{"formula": "Ni0.25Cu0.75Nb2O6", "sg": "Pbcn", "case": "random alloy", "xc": "r²SCAN+U", "V/N [Å³/atom]": 11.3}
{"formula": "Yb(OH)2Cl", "sg": "P21/m, monoclinic", "xc": "r²SCAN+rVV10", "electron density-of-states effective mass [m0]": 30, "effective conduction band density of states (300 K) [per cm³]": 4.1e+21, "gap to the next-higher conduction band in the same spin channel [eV]": 4.71, "hole mass [m0]": 2.1, "hole effective mass parallel to the layers [m0]": 1.7, "DOS effective mass m*_DOS (holes) [m0]": 3.0}
{"formula": "TaVPd2Al2", "sg": "P-4m2, tetragonal", "xc": "vdW-DF3-opt2", "Voigt–Reuss–Hill shear modulus [GPa]": 56.34, "VRH Young's modulus [GPa]": 150.2, "second-order elastic constant C11 [GPa]": 234.6, "second-order elastic constant C12 [GPa]": 92.58, "second-order elastic constant C13 [GPa]": 121.3, "second-order elastic constant C33 [GPa]": 207.1}
{"formula": "KFeH4P4O14", "sg": "P-1, triclinic", "xc": "r²SCAN+U+rVV10", "effective density of states in the valence band at room temperature [per cm³]": 1.1e+21, "energy separation to the next valence band of the same spin [eV]": 0.12}
{"formula": "La9Mg3Co2", "sg": "P-3m1, trigonal", "xc": "r2SCAN", "cobalt electric field gradient (V_zz) [×10²¹ V/m²]": -0.15, "quadrupole asymmetry parameter for cobalt": 0.00, "Co quadrupolar coupling magnitude [MHz]": 1.52, "highest zero-field quadrupole resonance frequency of the Co nuclei [MHz]": 0.325}
{"formula": "LiCu2P2", "sg": "I4/mmm, tetragonal", "xc": "r2SCAN", "real part of the dielectric function at 633 nm": 6.3, "imaginary part of the dielectric function at 633 nm": 4.7}
{"formula": "Hg4Te3Se", "sg": "Pmn21, orthorhombic", "case": "mobile holes (h⁺)", "xc": "r²SCAN + SOC", "remark": "The undoped crystal's own electrons and holes change the coefficient by 10 μV/K or more up to 10¹⁹ per cm³ at 300 K, up to 10²⁰ at 600 K and up to 10²⁰ at 900 K, and the second set's often at heavier doping and lower temperature too. Those values, of which some even have their sign reversed, hang on the gap, and on giving electrons and holes the same relaxation time. r2SCAN usually makes a gap too narrow. HSE06 gives these bands no gap", "thermopower at room temperature for a doping level of 1e+18 cm⁻³ [uV/K]": -55, "thermopower at room temperature for a doping level of 1e+19 cm⁻³ [uV/K]": 120, "thermopower at room temperature for a doping level of 1e+20 cm⁻³ [uV/K]": 100, "thermopower at room temperature for a doping level of 1e+21 cm⁻³ [uV/K]": 22}
{"formula": "Zn4Ga", "sg": "C2/m", "xc": "r2SCAN", "modulus of rigidity [GPa]": 24.7, "modulus of elasticity in tension [GPa]": 66.6, "Poisson's ratio ν": 0.35, "theoretical density [g/cc]": 7.17, "bulk modulus −V(∂P/∂V) [GPa]": 63.7, "elastic anisotropy index Aᵁ": 8.1}